Calculated properties

MnRb2F5 (P4/mmm)
functional: HSE06
remark: other calculations of this phase find no net moment
total magnetic moment per formula unit: 4.0 μB

Ga3In3As2P4 (I-42d)
functional: r2SCAN
total magnetic moment per formula unit: 0.00 μB

CrMo3Li4Si4B4P16 (R3m)
functional: HSE06
total magnetic moment per formula unit: 0.00 μB

Cd2CaF6 (Immm)
functional: r2SCAN
total magnetic moment per formula unit: 0.00 μB

Ni3Ba2Sb2O2 (I4/mmm)
functional: HSE06
remark: doubtful
total magnetic moment per formula unit: 0.05 μB

Ba3B2 (P4/mmm)
functional: r2SCAN
total magnetic moment per formula unit: 0.01 μB

Nb2Th2C3 (C2/m)
functional: r2SCAN
total magnetic moment per formula unit: 0.00 μB

V2Zn3O8 (Cmce)
functional: r2SCAN0
total magnetic moment per formula unit: 0.00 μB

Pt2Li2H5 (Imma)
functional: r2SCANh
total magnetic moment per formula unit: 0.00 μB

TiYAs2 (R-3m)
functional: r2SCAN
total magnetic moment per formula unit: 0.00 μB

C8H24Cl2CuN4O8 (P-1)
functional: HSE06+D3(BJ)
total magnetic moment per formula unit: 1.00 μB

Pb2Cr (P6222)
functional: optB88-vdW+SOC
remark: another spin order may be lower
total magnetic moment per formula unit: 4.29 μB

AgRb2Cl3 (Pnma)
functional: r2SCAN+rVV10
total magnetic moment per formula unit: 0.00 μB

Rb24MgCd7I40 (I-4m2)
functional: HSEsol
total magnetic moment per formula unit: 0.00 μB

AlGaAg2O4 (P-3m1)
functional: r2SCAN
total magnetic moment per formula unit: 0.00 μB

Na3NiO4 (Pmn21)
functional: r2SCAN+U
total magnetic moment per formula unit: 0.00 μB